Simulation summary

With r²SCAN shifted to the HSE06 gap, we obtain for Na3BiCr2S6 (space group C2/m) a n_∞ of 2.63, an ε_inf of 6.91, a n at 589 nm of 3.04, a Δn (long-wavelength limit) of 0.273, a 589 nm birefringence of 0.521 and a direct absorption onset at α = 1 μm⁻¹ of 2.05 eV.

Calculations on KAuBr2 (space group R-3m) with r²SCAN shifted to the HSE06 gap + SOC yield a n_∞ of 1.66, an ε_inf of 2.74, a n at 589 nm of 1.69, a Δn (long-wavelength limit) of 0.233, a 589 nm birefringence of 0.254 and a V-number of 30.

With r²SCAN shifted to the HSE06 gap, we obtain for K3AuH4 (space group Pmmn) a n_∞ of 1.95, an ε_inf of 3.79, a n at 589 nm of 2.06, a Δn (long-wavelength limit) of 0.086, a 589 nm birefringence of 0.138 and a V-number of 9.9.

With r²SCAN shifted to the HSE06 gap, we obtain for RbNaV2O6 (space group C2/c) a n_∞ of 1.86, an ε_inf of 3.44, a n at 589 nm of 1.90, a Δn (long-wavelength limit) of 0.117, a 589 nm birefringence of 0.123 and a V-number of 25.

With r²SCAN shifted to the HSE06 gap, we obtain for BaSr2RhO5 (space group Immm) a n_∞ of 2.79, an ε_inf of 7.81, a Δn (long-wavelength limit) of 1.642, a 589 nm birefringence of 1.182 and a direct absorption onset at α = 1 μm⁻¹ of 1.70 eV.

With r²SCAN shifted to the HSE06 gap, we obtain for BaPdPtO6 (space group P312) a n_∞ of 3.15, an ε_inf of 9.89, a Δn (long-wavelength limit) of 0.651, a 589 nm birefringence of 1.433 and a direct absorption onset at α = 1 μm⁻¹ of 1.23 eV.

Calculations on RaFeN3 (space group Cmcm) with r²SCAN shifted to the HSE06 gap yield a n_∞ of 2.92, an ε_inf of 8.52, a n at 589 nm of 3.67, a Δn (long-wavelength limit) of 0.754, a 589 nm birefringence of 1.515 and a direct absorption onset at α = 1 μm⁻¹ of 1.93 eV.

With r²SCAN shifted to the HSE06 gap, we obtain for NbVCo2Si2 (space group Pm) a n_∞ of 4.38, an ε_inf of 19.2, a n at 589 nm of 5.85, a Δn (long-wavelength limit) of 0.015, a 589 nm birefringence of 0.120 and a direct absorption onset at α = 1 μm⁻¹ of 1.91 eV.

With r²SCAN+rVV10 shifted to the HSE06 gap, we obtain for RbLaUS4 (space group Imma) a n_∞ of 2.07, an ε_inf of 4.27, a n at 589 nm of 2.16, a Δn (long-wavelength limit) of 0.092, a 589 nm birefringence of 0.153 and a direct absorption onset at α = 1 μm⁻¹ of 2.77 eV.

With r²SCAN shifted to the HSE06 gap, we obtain for MgZr4O9 (space group C2/m) a n_∞ of 2.06, an ε_inf of 4.23, a n at 589 nm of 2.10, a Δn (long-wavelength limit) of 0.061, a 589 nm birefringence of 0.066 and a V-number of 40.

Calculations on Cu2MgIn2S5 (space group Cm) with r²SCAN shifted to the HSE06 gap yield a n_∞ of 2.53, an ε_inf of 6.40, a n at 589 nm of 2.69, a Δn (long-wavelength limit) of 0.076, a 589 nm birefringence of 0.179 and a direct absorption onset at α = 1 μm⁻¹ of 1.40 eV.

With r²SCAN shifted to the HSE06 gap, we obtain for AcCO (space group C2/m) a n_∞ of 1.99, an ε_inf of 3.98, a n at 589 nm of 2.04, a Δn (long-wavelength limit) of 0.156, a 589 nm birefringence of 0.174 and a V-number of 33.

Calculations on Na2SrMnBr6 (space group R3) with r²SCAN+U+rVV10 shifted to the HSE06 gap yield a n_∞ of 1.77, an ε_inf of 3.13, a n at 589 nm of 1.80, a Δn (long-wavelength limit) of 0.003, a 589 nm birefringence of 0.003 and a V-number of 33.

Calculations on CsIn3 (space group I-4m2) with r²SCAN shifted to the HSE06 gap yield a n_∞ of 5.84, an ε_inf of 34.1, a n at 589 nm of 3.77, a Δn (long-wavelength limit) of 1.222, a 589 nm birefringence of 0.896 and a direct absorption onset at α = 1 μm⁻¹ of 0.41 eV.

Calculations on NdP5 (space group P21/m) with r²SCAN shifted to the HSE06 gap yield a n_∞ of 3.25, an ε_inf of 10.6, a n at 589 nm of 3.69, a Δn (long-wavelength limit) of 0.160, a 589 nm birefringence of 0.355 and a direct absorption onset at α = 1 μm⁻¹ of 1.45 eV.

Calculations on Y3Si6N11 (space group P4bm) with r²SCAN shifted to the HSE06 gap yield a n_∞ of 2.14, an ε_inf of 4.56, a n at 589 nm of 2.19, a Δn (long-wavelength limit) of 0.040, a 589 nm birefringence of 0.043 and a V-number of 32.

With r²SCAN+rVV10 shifted to the HSE06 gap, we obtain for Cs2NaNdI6 (space group Fm-3m) (remark: 4f levels left out) a n_∞ of 1.89, an ε_inf of 3.58, a n at 589 nm of 1.96, a V-number of 18, a direct absorption onset at α = 1 μm⁻¹ of 4.19 eV and a calculated optical absorption onset relative to E_g of 0.16 eV.

With r²SCAN+U shifted to the HSE06 gap, we obtain for Bi2FePdO6 (space group P21/c) a n_∞ of 2.88, an ε_inf of 8.28, a n at 589 nm of 3.36, a Δn (long-wavelength limit) of 0.126, a 589 nm birefringence of 0.393 and a direct absorption onset at α = 1 μm⁻¹ of 1.82 eV.